At the r2SCAN+rVV10 level, C12H12BIN8Pb (P-1) shows a C 2p electron count per atom (filled states) of 2.7, an occupied C 2p band center relative to the valence band maximum of -5.37 eV, a N 2p electron count per atom (filled states) of 3.6, an occupied N 2p band center relative to the valence band maximum of -5.33 eV, a H 1s electron count per atom (filled states) of 0.7 and an occupied H 1s band center relative to the valence band maximum of -7.04 eV.
According to r²SCAN, Y2RuGa2 (C2/m) has a Ga 4p electron count per atom (filled states) of 2.3 and a Ga 4p-band center vs. E_F (occupied states) of -2.21 eV.
At the r²SCAN level, Ta4W3Ru (Pmmm) shows a Ta 5d electron count per atom (filled states) of 3.9, a Ta 5d-band center vs. E_F (occupied states) of -2.53 eV, a W 5d electron count per atom (filled states) of 5.0, a W 5d-band center vs. E_F (occupied states) of -2.24 eV, a Ru 4d electron count per atom (filled states) of 7.3 and a Ru 4d-band center vs. E_F (occupied states) of -3.13 eV.
According to r2SCAN+rVV10, Tl2TeI2Br4 (I4/m) has an I 5p electron count per atom (filled states) of 5.1, an occupied I 5p band center relative to the valence band maximum of -1.51 eV, a Br 4p electron count per atom (filled states) of 5.3 and an occupied Br 4p band center relative to the valence band maximum of -1.83 eV.
At the r²SCAN level, PbHg2O4 (C2/m) shows an O 2p electron count per atom (filled states) of 5.0 and an occupied O 2p band center relative to the valence band maximum of -2.21 eV.
According to r2SCAN+U, Ba2Fe2O5 (P4/mmm) has a Ba 5p electron count per atom (filled states) of 5.9, an occupied Ba 5p band center relative to the valence band maximum of -10.83 eV, a Fe 3d electron count per atom (filled states) of 5.8, an occupied Fe 3d band center relative to the valence band maximum of -5.49 eV, an O 2p electron count per atom (filled states) of 5.3 and an occupied O 2p band center relative to the valence band maximum of -2.22 eV.
At the r²SCAN level, Rh3Ir2Pt4 (C2/m) shows a Rh 4d electron count per atom (filled states) of 8.2, a Rh 4d-band center vs. E_F (occupied states) of -3.03 eV, an Ir 5d electron count per atom (filled states) of 7.8, an Ir 5d-band center vs. E_F (occupied states) of -3.68 eV, a Pt 5d electron count per atom (filled states) of 8.8 and a Pt 5d-band center vs. E_F (occupied states) of -3.95 eV.
According to r²SCAN, Ba3Pt3Sn (Cmcm) has a Ba 5p electron count per atom (filled states) of 6.0, a Ba 5p-band center vs. E_F (occupied states) of -13.91 eV, a Pt 5d electron count per atom (filled states) of 9.3, a Pt 5d-band center vs. E_F (occupied states) of -2.90 eV, a Sn 5s electron count per atom (filled states) of 1.6 and a Sn 5s-band center vs. E_F (occupied states) of -7.37 eV.
At the r2SCAN+rVV10 level, PbY2Br2 (R-3m) shows a Pb 6s electron count per atom (filled states) of 1.4, an occupied Pb 6s band center relative to the valence band maximum of -8.71 eV, a Pb 6p electron count per atom (filled states) of 3.3, an occupied Pb 6p band center relative to the valence band maximum of -1.63 eV, an Y 4d electron count per atom (filled states) of 1.8 and an occupied Y 4d band center relative to the valence band maximum of -2.73 eV.
According to r²SCAN, Nb4GaSiC2 (P-6m2) has a Nb 4d electron count per atom (filled states) of 4.1, a Nb 4d-band center vs. E_F (occupied states) of -3.28 eV, a Ga 4s electron count per atom (filled states) of 1.1, a Ga 4s-band center vs. E_F (occupied states) of -6.43 eV, a Ga 4p electron count per atom (filled states) of 2.1 and a Ga 4p-band center vs. E_F (occupied states) of -2.85 eV.
According to r²SCAN, TaMoGaC (P-6m2) has a Ta 5d electron count per atom (filled states) of 3.9, a Ta 5d-band center vs. E_F (occupied states) of -3.83 eV, a Mo 4d electron count per atom (filled states) of 5.1, a Mo 4d-band center vs. E_F (occupied states) of -3.56 eV, a Ga 4s electron count per atom (filled states) of 1.1 and a Ga 4s-band center vs. E_F (occupied states) of -6.91 eV.
At the r²SCAN level, SrAg2ZnAl (Imm2) shows an Ag 4d electron count per atom (filled states) of 9.8, an Ag 4d-band center vs. E_F (occupied states) of -5.13 eV, a Zn 3d electron count per atom (filled states) of 10, a Zn 3d-band center vs. E_F (occupied states) of -7.48 eV, an Al 3p electron count per atom (filled states) of 3.0 and an Al 3p-band center vs. E_F (occupied states) of -2.33 eV.
According to r²SCAN, LaB4 (P4/mbm) has a La 5d electron count per atom (filled states) of 1.9, a La 5d-band center vs. E_F (occupied states) of -3.78 eV, a La 4f electron count per atom (filled states) of 0.2, a La 4f-band center vs. E_F (occupied states) of -2.55 eV, a B 2p electron count per atom (filled states) of 2.4 and a B 2p-band center vs. E_F (occupied states) of -4.69 eV.
At the r2SCAN+U level, Ce3HfO7 (Cmcm) shows a Ce 5d electron count per atom (filled states) of 1.2, a Ce 5d-band center vs. E_F (occupied states) of -4.62 eV, a Ce 4f electron count per atom (filled states) of 1.1, a Ce 4f-band center vs. E_F (occupied states) of -1.00 eV, a Hf 5d electron count per atom (filled states) of 1.7 and a Hf 5d-band center vs. E_F (occupied states) of -4.96 eV.
At the r²SCAN level, Zn3Ga3Sn (P63/mmc) shows a Zn 3d electron count per atom (filled states) of 10, a Zn 3d-band center vs. E_F (occupied states) of -7.80 eV, a Ga 4s electron count per atom (filled states) of 1.3, a Ga 4s-band center vs. E_F (occupied states) of -5.80 eV, a Ga 4p electron count per atom (filled states) of 2.2 and a Ga 4p-band center vs. E_F (occupied states) of -3.87 eV.
At the r²SCAN level, TiTaAuC (R3m) shows a Ti 3d electron count per atom (filled states) of 2.8, a Ti 3d-band center vs. E_F (occupied states) of -2.52 eV, a Ta 5d electron count per atom (filled states) of 3.9, a Ta 5d-band center vs. E_F (occupied states) of -3.51 eV, an Au 5d electron count per atom (filled states) of 9.6 and an Au 5d-band center vs. E_F (occupied states) of -4.90 eV.
At the r2SCAN+U level, La2CoGeO6 (P21/c) shows a Ge 4s electron count per atom (filled states) of 0.6, an occupied Ge 4s band center relative to the valence band maximum of -8.02 eV, a Ge 4p electron count per atom (filled states) of 0.9, an occupied Ge 4p band center relative to the valence band maximum of -5.10 eV, an O 2p electron count per atom (filled states) of 4.9 and an occupied O 2p band center relative to the valence band maximum of -2.79 eV.
According to r²SCAN, ZrCoZn3 (P21/m) has a Zr 4d electron count per atom (filled states) of 3.6, a Zr 4d-band center vs. E_F (occupied states) of -2.00 eV, a Co 3d electron count per atom (filled states) of 7.9, a Co 3d-band center vs. E_F (occupied states) of -2.21 eV, a Zn 3d electron count per atom (filled states) of 9.9 and a Zn 3d-band center vs. E_F (occupied states) of -7.48 eV.
According to r²SCAN, TiFe6Sn6 (P6/mmm) has a Ti 3d electron count per atom (filled states) of 3.1, a Ti 3d-band center vs. E_F (occupied states) of -1.24 eV, a Fe 3d electron count per atom (filled states) of 6.8, a Fe 3d-band center vs. E_F (occupied states) of -2.82 eV, a Sn 5s electron count per atom (filled states) of 1.5 and a Sn 5s-band center vs. E_F (occupied states) of -7.98 eV.
According to r2SCAN+rVV10, K3La2CeS6 (C2/m) has a K 3p electron count per atom (filled states) of 6.0, an occupied K 3p band center relative to the valence band maximum of -14.40 eV, a La 5d electron count per atom (filled states) of 1.7, a La 4f electron count per atom (filled states) of 0.2, an occupied La 4f band center relative to the valence band maximum of -2.50 eV and a Ce 5d electron count per atom (filled states) of 1.7.
At the r²SCAN level, BaLaScO4 (I4mm) shows a Sc 3d electron count per atom (filled states) of 1.2, an occupied Sc 3d band center relative to the valence band maximum of -2.33 eV, an O 2p electron count per atom (filled states) of 5.0 and an occupied O 2p band center relative to the valence band maximum of -1.51 eV.
At the r2SCAN+rVV10 level, ZrAt2Br (Cmcm) shows a Zr 4d electron count per atom (filled states) of 2.8, a Zr 4d-band center vs. E_F (occupied states) of -3.70 eV, an At 6p electron count per atom (filled states) of 5.2, an At 6p-band center vs. E_F (occupied states) of -3.74 eV, a Br 4p electron count per atom (filled states) of 5.3 and a Br 4p-band center vs. E_F (occupied states) of -5.07 eV.
According to r²SCAN, YbB4 (P4/mbm) has an Yb 5d electron count per atom (filled states) of 1.6, an Yb 5d-band center vs. E_F (occupied states) of -4.96 eV, an Yb 4f electron count per atom (filled states) of 13.6, an Yb 4f-band center vs. E_F (occupied states) of -0.60 eV, a B 2p electron count per atom (filled states) of 2.4 and a B 2p-band center vs. E_F (occupied states) of -4.83 eV.
According to r²SCAN, MoRh2Ir (Amm2) has a Mo 4d electron count per atom (filled states) of 5.1, a Mo 4d-band center vs. E_F (occupied states) of -3.49 eV, a Rh 4d electron count per atom (filled states) of 8.1, a Rh 4d-band center vs. E_F (occupied states) of -3.49 eV, an Ir 5d electron count per atom (filled states) of 7.8 and an Ir 5d-band center vs. E_F (occupied states) of -3.91 eV.
According to r²SCAN, Ti6CP2 (P-62m) has a Ti 3d electron count per atom (filled states) of 3.0, a Ti 3d-band center vs. E_F (occupied states) of -2.11 eV, a C 2p electron count per atom (filled states) of 3.4, a C 2p-band center vs. E_F (occupied states) of -3.91 eV, a P 3p electron count per atom (filled states) of 3.9 and a P 3p-band center vs. E_F (occupied states) of -4.62 eV.
According to r²SCAN, La8IrGa2 (C2/m) has a La 5d electron count per atom (filled states) of 2.2, a La 5d-band center vs. E_F (occupied states) of -1.41 eV, a La 4f electron count per atom (filled states) of 0.1, a La 4f-band center vs. E_F (occupied states) of -1.16 eV, an Ir 5d electron count per atom (filled states) of 7.9 and an Ir 5d-band center vs. E_F (occupied states) of -2.76 eV.
According to r²SCAN, CaIr2Zn5 (Immm) has an Ir 5d electron count per atom (filled states) of 8.7, an Ir 5d-band center vs. E_F (occupied states) of -2.41 eV, a Zn 3d electron count per atom (filled states) of 10 and a Zn 3d-band center vs. E_F (occupied states) of -7.23 eV.
According to r²SCAN, TiTa3Ge2C2 (P3m1) has a Ge 4p electron count per atom (filled states) of 2.9, a Ge 4p-band center vs. E_F (occupied states) of -3.52 eV, a C 2p electron count per atom (filled states) of 3.3 and a C 2p-band center vs. E_F (occupied states) of -4.82 eV.
According to r2SCAN+rVV10, C12H7Br3O (P-1) has a C 2p electron count per atom (filled states) of 2.7, an occupied C 2p band center relative to the valence band maximum of -4.75 eV, a H 1s electron count per atom (filled states) of 0.7, an occupied H 1s band center relative to the valence band maximum of -5.68 eV, an O 2p electron count per atom (filled states) of 4.3 and an occupied O 2p band center relative to the valence band maximum of -4.89 eV.
According to r2SCAN+rVV10, La5PdTe2 (Pbam) has a La 5d electron count per atom (filled states) of 2.3, a La 5d-band center vs. E_F (occupied states) of -1.81 eV, a La 4f electron count per atom (filled states) of 0.1, a La 4f-band center vs. E_F (occupied states) of -1.71 eV, a Pd 4d electron count per atom (filled states) of 9.1 and a Pd 4d-band center vs. E_F (occupied states) of -3.75 eV.
At the r²SCAN level, Mg4Pd15Zn (P4/mmm) shows a Pd 4d electron count per atom (filled states) of 9.5, a Pd 4d-band center vs. E_F (occupied states) of -2.59 eV, a Zn 3d electron count per atom (filled states) of 10 and a Zn 3d-band center vs. E_F (occupied states) of -7.00 eV.
According to r²SCAN, Ca2NiAl4Sn2 (I4/mmm) has a Sn 5p electron count per atom (filled states) of 3.5 and a Sn 5p-band center vs. E_F (occupied states) of -2.74 eV.